First-principles data

WZrCa2O6 (P21/c, #14); r²SCAN+U; hole mass (along a): 2.0 m_e; hole mass (along b): 27 m_e; hole mass (normal to the ab plane): 35 m_e
SnSe2 (Pa-3, #205); r²SCAN+rVV10; bulk modulus: 41 GPa
AgZrMg2 (I4/mmm, #139); DFT (r2SCAN); volume: 20.3 Å³/atom
Pd6FeMn (P4/mmm, #123); DFT (r2SCAN); mean Bader charge (Mn): 0.95 e; mean Bader charge (Fe): 0.85 e; mean Bader charge (Pd): -0.30 e
Pm-3m BaNbO3(110)/Cmcm YSi(010) stack; r²SCAN+rVV10; work of separation: 1.61 J/m²; shortest distance across: 2.14 Å; contact potential: 0.52 eV
CrMgF4 (C2/c, #15); r²SCAN+U; mean spins with what they induce (Cr): 4 μB
Ca4SbPO (I4mm); GW (G0W0 from r²SCAN); calculated least direct gap: 2.67 eV; quasiparticle weight at valence top: 0.77; quasiparticle weight at conduction bottom: 0.78; calculated band gap with spin-orbit coupling: 2.35 eV; calculated least direct gap with spin-orbit coupling: 2.53 eV
Cu4Au (I4/mmm, #139); DFT (r2SCAN); lowest optical phonon at the zone centre (negative if imaginary): 103.4 cm⁻¹
Ac2HoK3Se6 (C2/m, #12); r²SCAN+rVV10; electron mass (along b): 0.49 m_e; electron mass (at 3° from the normal to the bc plane): 0.55 m_e; electron mass (at 3° from c): 0.68 m_e
Cd2PuLaSb2O2 (P4mm, #99); DFT (r2SCAN); sizes of spin moments (with spin-orbit coupling, Pu): 4.23 μB
HgB2C8N8 (P-3m1, #164), pressure: 0.5 GPa; rev-vdW-DF2; mean electron mass: 1.35 m_e
CaCrP2O8 (P-3, #147); r²SCAN+U; quadrupole coupling size (Cr): 28.7 MHz; highest NQR line (Cr): 14.3 MHz; field gradient Vzz (P): -2.91 ×10²¹ V/m²; field gradient's asymmetry (P): 0.00
SnCuU (P63/mmc, #194), under biaxial strain of +3% in the (0001) plane; DFT (PBEsol); lattice constant a: 4.989 Å; lattice constant c: 5.493 Å; density: 11.79 g/cm³; mean distance to the nearest neighbour: 2.747 Å; shortest distance from Cu to its first shell of neighbours: 2.747 Å; longest distance from Cu to its first shell of neighbours: 3.191 Å
Rh2ZnO4 spinel; r²SCAN + spin-orbit coupling (remark: The undoped crystal's own electrons and holes change the coefficient by 10 μV/K or more up to 10¹⁸ per cm³ at 900 K, and the second set's often at heavier doping and lower temperature too. Those values hang on the gap, and on giving electrons and holes the same relaxation time. r2SCAN usually makes a gap too narrow. HSE06 gives these bands a gap of 2.92 eV); undoped Seebeck coefficient (900 K): -710 μV/K
SnMnAg2S4 (I-4, #82), Pb_{Sn}, 1 in every 4 substituted; hybrid DFT (HSE06); calculated widest gap near the Fermi level: 1.424 eV; calculated gap between filled and empty levels: 1.424 eV; net spin moment of the cell: 0.000 μB; largest spin moment on one atom: 4.456 μB; vs expt.: undoped SnMnAg2S4 (monoclinic): band gap 2.0 eV
Ge7F16 (Cc, #9); r²SCAN+rVV10; elastic constant (C46): -0.8 GPa
Hg5PtPd2Te (P-4m2, #115); hybrid DFT (HSE06); bulk modulus in HSE06: 84 GPa; shear modulus in HSE06: 22 GPa; Young's modulus in HSE06: 60 GPa
C9H7ClN2O2 (P-1, #2); r²SCAN+rVV10; distance to the next valence band: 0.04 eV
C12H22Br2MgN10O6 (P-1); r²SCAN+rVV10; shear modulus: 5.7 GPa; Young's modulus: 15.4 GPa; Poisson ratio: 0.35; density: 1.81 g/cm³; hydrostatic bulk modulus: 14.5 GPa; universal anisotropy index: 13
Cd4MgS5 (R3m, #160), N_{S}, site 3a: 0 0 0.35; r²SCAN+rVV10 with HSE06 band edges (remark: further charges may be stable); unpaired electrons (charge +2): 1; unpaired electrons (charge 0): 1; unpaired electrons (charge -1): 0.00
SnCrAgSe4 (Imma, #74); DFT (r2SCAN); rms displacement at 298 K (Sn, a): 0.113 Å; rms displacement at 298 K (Sn, b): 0.096 Å; rms displacement at 298 K (Sn, c): 0.098 Å; rms displacement at 298 K (Se, a): 0.096 Å; rms displacement at 298 K (Se, b): 0.096 Å; rms displacement at 298 K (Se, c): 0.095 Å
amorphous Si68N24O8 at 2.502 g/cm³; r²SCAN+rVV10 (remark: a learned potential made the glass; this method failed its lab check; its conductivities tend to be low); Allen-Feldman thermal conductivity (100 K): 0.423 W/(m K); Allen-Feldman thermal conductivity (150 K): 0.591 W/(m K); Allen-Feldman thermal conductivity (200 K): 0.695 W/(m K); Allen-Feldman thermal conductivity (250 K): 0.761 W/(m K); Allen-Feldman thermal conductivity (400 K): 0.855 W/(m K); Allen-Feldman thermal conductivity (500 K): 0.883 W/(m K)
AlZn2Rh3 (Cmmm, #65); DFT (r2SCAN); phonon-limited resistivity at 300 K along the best direction in r2SCAN, with any correction for spin-orbit coupling: 3.92 μΩ cm
CaF2 (Pnma), Na on Ca's site; DD-RSH-CAM (remark: further charges may be stable); transition level above valence band (+1/0): 1.48 eV; transition level below conduction band (+1/0): 12.14 eV; transition level above valence band (0/-1): 3.61 eV; transition level below conduction band (0/-1): 10.01 eV
RuFeSrGe2 (I-4m2, #119); DFT (r2SCAN); plasma frequency: 3.34 eV; rms Fermi velocity: 4.60 ×10⁵ m/s; resistivity times mean free path: 21.4 ×10⁻¹⁶ Ω m²; lowest plasma frequency: 3.11 eV; highest plasma frequency: 3.45 eV; resistivity times mean free path along best axis: 18.4 ×10⁻¹⁶ Ω m²
Zn17ScY (R3m, #160); DFT (r2SCAN); volume: 15.2 Å³/atom
Ga12Ir6Ca (R-3m, #166); DFT (r2SCAN); energy of formation: -0.47 eV/atom
ZnCd4F10 (R-3m, #166); DFT (r2SCAN); distance to the next valence band: 0.08 eV
C12H13CdCl2N5 (P-1, #2); r²SCAN+rVV10; elastic constant (C11): 23.3 GPa; elastic constant (C12): 8.7 GPa; elastic constant (C13): 14.6 GPa; elastic constant (C22): 34.7 GPa; elastic constant (C23): 13.4 GPa; elastic constant (C33): 31.4 GPa
Bi3InMo2O12 (C2/c), (010) surface, ending in 4 O over 2 Mo, Bi, 4 O (out of 6 O), 2 O (out of 6 O), 2 Bi, In and 2 O; DFT (r2SCAN); surface energy: 0.63 J/m2
ZnAu4Ag (C2/m, #12); DFT (r2SCAN); field gradient Vzz (Ag): 3.70 ×10²¹ V/m²; field gradient's asymmetry (Ag): 0.79; field gradient Vzz (Zn): -1.30 ×10²¹ V/m²; field gradient's asymmetry (Zn): 0.57; quadrupole coupling size (Zn): 3.83 MHz; highest NQR line (Zn): 1.09 MHz
YZn2 (Imma); DFT (r2SCAN); elastic constant (C11): 157 GPa; elastic constant (C12): 33.1 GPa; elastic constant (C13): 48.7 GPa; elastic constant (C22): 124 GPa; elastic constant (C23): 47.9 GPa; elastic constant (C33): 116 GPa